Simulation summary

Formula, Space group, Method, "Maximum energy harvesting figure of merit e31,f²/ε [GPa]", Hydrostatic piezoelectric charge coefficient [pC/N], Largest shear piezoelectric strain constant [pC/N], Maximum thickness-shear mode (TSM) coupling k² [%]
rhombohedral Ca3PN, R-3c, a symmetry test for piezoelectricity, 0.0, 0.0, 0.0, 0.0